monoclinic Cr2Rb2Se6Ti in C2/m
functional: r²SCAN + spin-orbit coupling
MAE per unit volume: 0.011 MJ/m³
anisotropy energy E_ani: 0.0098 meV per magnetic atom
magnetization due to electron spin: 0.25 T

tetragonal Co2NaO4 in I4_1/amd
functional: r²SCAN+U
total magnetic moment per atom: 0.0 Bohr magnetons per atom

cubic AuInPdTi in F-43m
functional: r²SCAN
ħω_p (intraband, unscreened): 4.31 eV
position of the lowest plasmon resonance: 11.65 eV
solar absorptance at zero transmittance: 49 %
luminous transmittance of a 10 nm thick film: 27 %
⟨ε2^inter⟩ (800–2500 nm): 27

BaAgTeF in P4/nmm, Te vacancy
functional: DD-RSH-CAM
ε(+2/+1) − Ev: 0.84 eV
Ec − ε(+2/+1): 2.27 eV
ε(+1/0) − Ev: 0.85 eV
Ec − ε(+1/0): 2.26 eV
ε(0/-1) − Ev: 2.60 eV
Ec − ε(0/-1): 0.51 eV

Imm2 Cu2GeTe3(010) on Fm-3m YSe(100)
functional: r²SCAN+rVV10
separation work: 0.86 J m-2
minimum distance across the interface d_min: 3.00 Å
contact potential across the interface: 1.94 eV

CuRhO2(10-14)/BAs(110)
functional: r²SCAN+rVV10
minimum distance across the interface d_min: 1.37 Å

Ti8C3N4 in C2/m
functional: r²SCAN
mean Bader charge on titanium atoms: 1.65 e
mean Bader charge on carbon atoms: -1.99 e
mean Bader charge on nitrogen atoms: -1.82 e

LaCu4AsP2 in P4/nmm, neutral P-on-Cu antisite, 32-atom cell
functional: r²SCAN
electronic density of states near the Fermi level (within about 0.4 eV): 0.207 states/eV per atom

YTeO3(NO3) in Cmce
functional: r²SCAN+rVV10
elastic stiffness constant C44: 20.5 GPa
elastic stiffness constant C55: 36.0 GPa
elastic stiffness constant C66: 10.8 GPa

orthorhombic B12MgSi2 in Pnma, aluminum-on-silicon substitution, Wyckoff site 4c, atomic coordinates 0.08, 0.25, 0.87
functional: r²SCAN with HSE06 band edges
ZPL energy for electron capture by the 0 charge state: 1.38 eV
lattice relaxation energy for electron capture by the 0 charge state: 0.29 eV
mean energy of the phonons coupled to electron capture by a center of charge 0: 75 meV
S (Huang–Rhys, lower bound) for e⁻ capture at q = 0: 3.8
classical activation energy for non-radiative electron capture by a centre of charge 0: 1.05 eV
Eem (radiative e⁻ capture, initial charge 0): 1.10 eV

orthorhombic CCo2SiY in Cmcm
functional: r²SCAN
electric field gradient (EFG) Vzz at yttrium nuclei: -3.19 ×10²¹ V/m²
quadrupole asymmetry parameter for yttrium: 0.66
electric field gradient (EFG) Vzz at cobalt nuclei: 4.54 ×10²¹ V/m²
quadrupole asymmetry parameter for cobalt: 0.26
Co NQCC (absolute value): 46.1 MHz
highest NQR transition frequency for Co: 9.82 MHz

tetragonal Al3Ti2 in P4/m
functional: r²SCAN
mean atomic volume: 16 Å³ per atom

rhombohedral AsI3 in R-3, geometry from r2SCAN plus rVV10 nonlocal correlation
functional: PBE0
calculated energy band gap: 3.5 eV
experimental value: band gap 2.54 eV (single crystal, linear extrapolation to 0 K)

cubic AlCoPtTa in F-43m
functional: r²SCAN-L
electronic density of states near the Fermi level (within about 0.2 eV): 0.740 states/eV per atom
mean Fermi speed: 2.764 10⁵ m/s
spin polarization ratio near the Fermi energy: -59.35 %
largest on-site spin moment: 1.392 μB

hexagonal AgBa4Rh2Zn in P-6m2
functional: r²SCAN+rVV10
hyperbolic bandwidth: 0.00 eV
⟨ε2^inter⟩ (800–2500 nm): 24

Tl2SnS2 in Fddd
functional: GGA-PBEsol
mean atomic volume: 28 Å³ per atom

orthorhombic Cu4FeGe2S8Zn in Amm2
functional: r²SCAN
linear pressure coefficient of Eg: -5.2 meV/GPa
calculated dE_g/d ln V: 0.44 eV
d ln μ/d ln V of the magnetic moment μ: 0.14
bulk modulus: 83.1 GPa

A15 Mo3Sn in Pm-3n
functional: GGA-PBEsol
mean atomic volume: 16 Å³ per atom

tetragonal Ca5FSi3 in I4/mcm
functional: r²SCAN
mean Bader charge on calcium atoms: 1.37 e
mean Bader charge on silicon atoms: -1.99 e
mean Bader charge on fluorine atoms: -0.91 e

tetragonal AlCu2InNi2Zr2 in P-4m2
functional: r²SCAN
remark: metallic, and in good metals electrons carry most of the heat
K/μ: 2.47
vl: 5.39 km/s
shear wave velocity: 2.76 km/s
average elastic wave velocity vm: 3.09 km/s
characteristic Debye temperature Θ: 372 K
minimum lattice thermal conductivity: 0.99 W m-1 K-1

orthorhombic Br3KMn in Pnma
functional: r²SCAN+U+rVV10
total magnetic moment per atom: 0.0 Bohr magnetons per atom

Pm-3m SrHg(100) on Pm-3m LaAlO3(100), fit 3
functional: r²SCAN+rVV10
minimum distance across the interface d_min: 2.63 Å
dipole potential step across the interface: 0.251 eV

monoclinic Ca2S6Sc3 in C2/m
functional: r²SCAN
optical absorption per unit volume of a small spherical particle in water between 400 and 700 nm: 1.2 μm²/μm³
optical absorption per unit volume of a small spherical particle in water between 700 and 1350 nm: 8.2 μm²/μm³

Li7Sn2 in Cmmm
functional: r²SCAN
(ρλ)_max (worst transport axis): 129 ×10⁻¹⁶ Ω m²